Q: What does r2SCAN meta-GGA give for Ca3In2Si3O12 (space group Ia-3d)?
A: The elastic tensor component C<sub>11</sub> is 257 GPa, the elastic tensor component C<sub>12</sub> is 86.1 GPa and the elastic tensor component C<sub>44</sub> is 62.7 GPa.

Q: What does r2SCAN meta-GGA give for BaAg5 (space group F-43m)?
A: The ħω_p is 3.91 eV, the root-mean-square Fermi velocity is 4.44 ×10⁵ m/s and the ρλ is 18.2 ×10⁻¹⁶ Ω m².

Q: What does r2SCAN meta-GGA give for BaBe<sub>2</sub>(BO<sub>3</sub>)<sub>2</sub> (space group Fddd) (T/K = 600)?
A: The κ<sub>L</sub>,a is 2.1 W/m·K, the lattice thermal conductivity along [010] is 2.0 W/m·K and the c-axis lattice thermal conductivity is 3.9 W/m·K.

Task: estimate the r²SCAN+rVV10 result for FePtSe<sub>4</sub> (space group C2/m).
Answer: worst-axis ρ<sub>0λ</sub> 56.0 ×10⁻¹⁶ Ω m²

Task: estimate the r2SCAN meta-GGA result for the (21-30) surface of BeAl2C2 (space group P63/mmc).
Answer: γ<sub>surf</sub> 1.7 J/m^2

Q: What does r²SCAN+U+rVV10 shifted to the HSE06 gap give for MnF<sub>4</sub> (space group P2<sub>1</sub>/c)?
A: The photon energy at which the direct absorption coefficient reaches 1 μm⁻¹ is 4.52 eV, the calculated offset of the absorption onset above the band gap is 0.05 eV, the photon energy at which the direct absorption coefficient reaches 10 μm⁻¹ is 5.35 eV, the linear absorption coefficient (direct transitions, 589 nm) is 0.00 per μm and the photovoltaic efficiency limit of a 0.5 μm film from direct optical transitions is 0.0 %.

Q: What does r²SCAN+U+rVV10 give for Cu<sub>13</sub>O<sub>7</sub> (space group P2/c)?
A: The modulus of rigidity (G) is 4 GPa and the Young's modulus is 12 GPa.

Q: What does AM05 give for ordered Hf<sub>0.5</sub>Zr<sub>0.5</sub>O<sub>2</sub> (space group P-4m2) (under biaxial strain of +1.2% in the (001) plane)?
A: The CBM effective mass is 0.79 m_e.